{"formula": "LiNbO2", "sg": "P63/mmc", "xc": "SevenNet-l3i5 (machine-learned potential)", "conventional cell volume [Å³]": 79.21, "number of atoms in the cell": 8}
{"formula": "Hf3TiO8", "sg": "P-4m2", "xc": "PET-OMat-S (machine-learned potential)", "volume of the unit cell [Å³]": 131.9, "number of formula units Z": 1}
{"formula": "Ta3Mn3Ir3Al2Tl", "sg": "Imm2", "xc": "r2SCAN+rVV10+SOC", "unit cell volume [Å³]": 348.0, "number of formula units Z": 2}
{"formula": "MoAg7", "sg": "I4/mmm", "xc": "MACE-MPA-0 (machine-learned potential)", "remark": "not the ground state", "volume of the conventional unit cell [Å³]": 285.6, "number of atoms in the cell": 16, "volume per atom [Å³]": 17.85}
{"formula": "Tb18Os35InSi36", "sg": "C2", "xc": "r2SCAN meta-GGA", "unit cell volume (180 atoms) [Å³]": 3019, "volume per atom [Å³]": 16.77}
{"formula": "In3Ir5S12", "sg": "Imma", "xc": "r2SCAN+rVV10", "unit-cell volume (80 atoms) [Å³]": 1610}
{"formula": "BaInI3", "sg": "Pnma", "xc": "r2SCAN meta-GGA", "volume of the conventional unit cell (Z = 4) [Å³]": 869.0}
{"formula": "Fe4Co3Rh", "sg": "P4/mmm", "xc": "r2SCAN meta-GGA", "cell volume V (8 atoms) [Å³]": 95.84, "volume per atom [Å³]": 11.98}